DFT results

rSCAN gives ordered Ta0.5Nb0.5Ni in P4/mmm a volume of the conventional unit cell of 56.04 Å³, a number of atoms in the cell of 4 and a volume per atom of 14.01 Å³.

HSE06 predicts that ordered Fe2Sb0.5As0.5 in Imma has a volume of the conventional unit cell of 378.5 Å³ and a number of atoms in the cell of 24.

r2SCAN+U, at 300 K with vibrations predicts that siderite (ferrous carbonate) has a volume of the conventional unit cell (hexagonal axes) of 298.2 Å³ and a number of formula units Z of 6.

rev-vdW-DF2 predicts that AgSe2O5 in C2/c has a volume of the conventional unit cell of 483.8 Å³ and a number of atoms in the cell of 32.

r2SCAN predicts that YSc2In2N5 in C2/m has a volume of the conventional unit cell of 251.9 Å³ and a number of formula units Z of 2.

r2SCAN+rVV10 predicts that TlCu3Te3 in P6_3/m has a volume of the conventional unit cell (14 atoms) of 314.2 Å³.

PBEsol predicts that HfTi2MoN2 in C2 has a volume of the conventional unit cell of 154.2 Å³, a number of atoms in the cell of 12 and a volume per atom of 12.85 Å³.

r2SCAN+rVV10 predicts that TaWSe3Te in P3m1 has a volume of the conventional unit cell (6 atoms) of 136.0 Å³.

PET-OMat-S (machine-learned potential) gives ordered CdTe0.75S0.25 in P-43m a volume of the conventional unit cell (8 atoms) of 268.8 Å³.

PW91 gives Pd2Ni2GeSi3 in Pm a volume of the conventional unit cell (8 atoms) of 113.8 Å³.

r2SCAN gives SrAl2S4 (strontium thioaluminate) in I422 a volume of the conventional unit cell (Z = 2) of 331.1 Å³ and a volume per atom of 23.65 Å³.

r2SCAN+U gives CoBO3 in P-1 a volume of the conventional unit cell of 118.4 Å³ and a number of formula units Z of 2.

MACE-MPA-0 (machine-learned potential) gives Mn6Ga2Al in C2/m a volume of the conventional unit cell (Z = 2) of 225.7 Å³.

Stillinger-Weber (force field) gives Cd2HgSTe2 in Imm2 a volume of the conventional unit cell of 368.3 Å³ and a number of formula units Z of 2.

r2SCAN predicts that Lu(SO4)(OH) in Pnma has a volume of the conventional unit cell (32 atoms) of 364.8 Å³.

PET-OMat-S (machine-learned potential) predicts that Co2Pd2GeSi3 in Pm has a volume of the conventional unit cell (8 atoms) of 109.4 Å³.

rVV10 gives C22H24Te4 in P-1 a volume of the conventional unit cell (Z = 2) of 1125 Å³.

r2SCAN gives B2 YZn in Pm-3m a volume of the conventional unit cell (2 atoms) of 45.26 Å³.

r2SCAN+rVV10 gives Cd3ZnTe4 in Pmm2 a volume of the conventional unit cell of 262.9 Å³, a number of atoms in the cell of 8 and a volume per atom of 32.87 Å³.

r2SCAN predicts that Sr3ZrO5 in P-4n2 has a volume of the conventional unit cell (Z = 4) of 579.6 Å³.

PET-MAD-S 1.6 (machine-learned potential) gives Zn3CdO4 in P-43m a volume of the conventional unit cell of 102.2 Å³ and a number of formula units Z of 1.

PBEsol gives β-MoGe2 in I4/mmm a volume of the conventional unit cell (Z = 2) of 89.12 Å³.

r2SCAN+rVV10 gives Ba2SnTe5 in Pnma a volume of the conventional unit cell of 1171 Å³, a number of atoms in the cell of 32 and a volume per atom of 36.58 Å³.

r2SCAN predicts that ScCo3Si2 in C2/m has a volume of the conventional unit cell of 461.9 Å³ and a number of formula units Z of 6.